DFT results

With r2SCAN meta-GGA, we obtain for ScW3N6 (P63/mcm) a magnetization M of 0.00 μB/atom.
Calculations on the potassium lithium cerium selenide KLiCe$_2$Se$_4$ (Cmcm) with r2SCAN+rVV10 yield an electron effective mass along the a axis of 0.61 m₀, a m$_e$* along b of 0.95 m₀ and an electron effective mass along c of 4.0 m₀.
Calculations on the (10-10) surface of Sc5Sn3Si (P63/mcm) (ending in Sn over Sc) with r2SCAN meta-GGA yield a WF of 4.56 eV.
Calculations on the barium silver phosphide Ba$_3$Ag$_2$P$_4$ (C2/m) with r2SCAN+rVV10 yield a reflectivity at 450 nm of 36 %, a reflectivity at 550 nm of 35 %, a reflectivity at 633 nm of 32 % and a reflectivity at 650 nm of 32 %.
With r2SCAN+rVV10, we obtain for CsNpGeI$_6$ (C2) an absolute value of the spin moment μ$_S$ at the Np site (SOC included) of 3.71 μB and a total spin magnetization with SOC of 3.88 μB per formula unit.
With r2SCAN meta-GGA, we obtain for the Co-Pd-Pt compound Co$_2$Pd$_2$Pt$_5$ (P-1) a net magnetization of 0.61 T and an electron spin polarisation at ε$_F$ of -48 %.
With r2SCAN meta-GGA, we obtain for the magnesium platinum antimonide Mg$_8$Pt$_6$Sb (R-3) a closest Mg–Pt contact distance of 2.69 Å and a closest Pt–Sb contact distance of 2.72 Å.
Calculations on the Sr-Mg-Ga-Sn compound Sr$_2$MgGa$_3$Sn$_4$ (P-4m2) with r2SCAN meta-GGA yield an ω$_p$ of 5.14 eV, a v$_F$,rms of 10.0 ×10⁵ m/s, an interconnect figure of merit ρλ of 20.6 ×10⁻¹⁶ Ω m², a lowest Drude plasma frequency of 1.71 eV, a highest plasma frequency ω$_p$ in any direction of 6.18 eV and a resistivity × MFP along the best axis of 14.8 ×10⁻¹⁶ Ω m².
Calculations on the cobalt iron tantalum oxide CoFeTa$_4$O$_{12}$ (Cmmm) with r2SCAN+U shifted to the HSE06 gap yield a n$_a$(589 nm) of 2.29, a real part of the refractive index for E ∥ b at 589 nm of 2.31 and a real part of the refractive index for E ∥ c at 589 nm of 2.38.
Calculations on the lanthanum rhodium nitride La$_2$RhN$_3$ (Immm) with r2SCAN meta-GGA yield a single-crystal elastic constant C44 of 83.0 GPa, a single-crystal elastic constant C55 of 76.2 GPa and a single-crystal elastic constant C66 of 63.3 GPa.
Calculations on TiMnCo4Sn2 (P4/nmm) with DFT-LDA (remark: doubtful: it includes the strain energy of another functional's geometry) yield a heat of formation of -0.20 eV per atom.
Calculations on Ga5As2Sb3 (I-4m2) (+2.4% uniaxial strain along [110]) with HSE06 hybrid DFT yield a unit-cell parameter a of 4.253 Å, a unit-cell parameter c of 29.49 Å, a theoretical density of 5.381 g cm⁻³, an average nearest-neighbour interatomic distance of 2.577 Å, a minimum first-shell distance around Ga of 2.518 Å and a distance from Ga to its farthest first-shell neighbor of 2.636 Å.
With r2SCAN meta-GGA, we obtain for orthorhombic scandium(III) molybdate an average phonon frequency of the Sc atoms of 271 1/cm, an average phonon frequency of the Mo atoms of 304 1/cm and an average phonon frequency of the O atoms of 424 1/cm.
With r2SCAN meta-GGA, we obtain for C1b MnCoSb a maximum local magnetic moment of 3.68 μB, a net magnetization of 0.73 T, a magnitude of the spin polarization at the Fermi level of 68 % and an energetic preference for ferromagnetism over the lowest-lying alternative ordering of 9 meV per magnetic atom. When MnCoSb (F-43m) is measured, the saturation moment per atom is 1.4 μB (C1b).
With HSE06 hybrid DFT, we obtain for AuInO2 (P63/mmc) a computed min. direct gap of 2.47 eV, a computed SOC-corrected band gap of 0.96 eV and a computed direct band gap with SOC of 2.27 eV.
Calculations on In2Te5 (I4/m) with HSE06 + spin-orbit coupling yield an undoped electrical conductivity over relaxation time at 900 K of 0.0027 ×10¹⁸ per Ω m s.
Calculations on pseudobrookite iron(III) titanate with r2SCAN+U with independent particles and r2SCAN+U's gap yield an IPA optical dielectric constant of 5.54, an α(589 nm) of 0.00 per μm and a theoretical maximum solar cell efficiency for a film 30 nm thick of 3.8 %.
With GGA-PBEsol, we obtain for Nb$_3$VC$_2$Si$_2$ (Pm) a compression modulus of 196 GPa.
With r2SCAN+rVV10, we obtain for Ge2Ga2Se5 (R3m) a DOS near E$_F$ (about ±0.2 eV) of 0.138 states/eV per atom.
Calculations on L21 Co$_2$FeAl (100) on a fcc Au (100) substrate, fit 2 with r2SCAN+rVV10 yield a work of separation (WoS) of 4.07 J/m², a minimum distance across the interface d$_{min}$ of 2.65 Å and a work function of Co$_2$FeAl minus that of Au of -0.960 eV.
With r2SCAN meta-GGA, we obtain for the Zr-Be-Tl compound Zr$_2$Be$_2$Tl (Cmmm) an average interband ε₂ between 800 and 2500 nm of 30.
With PET-OMat-S (machine-learned potential), we obtain for Ca4Ru (Pm-3m) an isotropic aggregate V$_P$ of 4.310 km s⁻¹, a shear sound speed (polycrystalline) of 2.352 km s⁻¹ and a Θ$_D$ (elastic) of 238.9 K.
Calculations on the Ta-V-W compound TaV$_6$W$_5$ (Immm) with r2SCAN meta-GGA yield a main component V$_{zz}$ of the EFG tensor at Ta of -2.42 ×10²¹ V/m², a tantalum electric field gradient (EFG) asymmetry parameter of 0.89, an absolute value of the nuclear quadrupole coupling constant of tantalum of 185 MHz and a highest ν$_{NQR}$(Ta) of 36.4 MHz.
Calculations on tetragonal V$_2$O(PO$_4$) with r2SCAN meta-GGA yield a compression modulus of 178 GPa.
With r2SCAN+rVV10, we obtain for Y$_4$CuTe$_2$Se (P2/m) a wavelength of the dip in R(λ) of 530 nm and a R at the reflectance dip of 24 %.
With r2SCAN+rVV10, we obtain for (C$_2$H$_{10}$N$_2$)Br$_2$ (C2/m) a main component V$_{zz}$ of the EFG tensor at Br of -4.80 ×10²¹ V/m², a bromine electric field gradient (EFG) asymmetry parameter of 0.58, an absolute value of the nuclear quadrupole coupling constant of bromine of 35.8 MHz and a highest ν$_{NQR}$(Br) of 18.9 MHz.
With r2SCAN meta-GGA, we obtain for α-divanadium pentoxide (Pmmn) a heat of formation of -2.48 eV per atom. In the lab, it shows a formation enthalpy of -373 kcal/mol (298 K).
With r2SCAN meta-GGA, we obtain for the ytterbium tantalum hydride YbTaH$_7$ (P2$_1$/m) a wavelength of the dip in R(λ) of 480 nm and a R at the reflectance dip of 17 %.
With r2SCAN meta-GGA, we obtain for the La-Co compound La$_8$Co$_3$ (R-3) a heat of formation of 0.04 eV per atom.
Calculations on the zinc scandium oxide Zn$_2$Sc$_2$O$_5$ (R3m) with r2SCAN meta-GGA yield a ferroelectric switching barrier (upper bound) of 153 meV per atom, an upper bound to the double-well depth of the polar distortion of 147 meV per atom and an excess energy of the non-polar reference phase over the polar crystal of 147 meV per atom.
With r2SCAN meta-GGA, we obtain for CsGa(SeO$_4$)$_2$ (P-3) a main component V$_{zz}$ of the EFG tensor at Cs of 5.91 ×10²¹ V/m², a cesium electric field gradient (EFG) asymmetry parameter of 0.00, an absolute value of the nuclear quadrupole coupling constant of cesium of 0.490 MHz, a highest ν$_{NQR}$(Cs) of 0.105 MHz, a main component V$_{zz}$ of the EFG tensor at Ga of -0.42 ×10²¹ V/m² and a gallium electric field gradient (EFG) asymmetry parameter of 0.00.
With r2SCAN + spin-orbit coupling, we obtain for holes in Bi$_2$Ge$_3$Se$_6$ (R3m) (remark: The undoped crystal's own electrons and holes change the coefficient by 10 μV/K or more up to 10²⁰ per cm³ at 300 K, up to 10²¹ at 600 K and up to 10²¹ at 900 K, and the second set's often at heavier doping and lower temperature too. Those values, of which some even have their sign reversed, hang on the overlap, and on giving electrons and holes the same relaxation time. r2SCAN can close a real gap. HSE06 gives these bands no gap) a Seebeck coefficient (1e+18 cm⁻³ doping, 900 K) of -10 μV/K, a Seebeck coefficient (1e+19 cm⁻³ doping, 900 K) of -10 μV/K and a Seebeck coefficient (1e+21 cm⁻³ doping, 900 K) of 7 μV/K.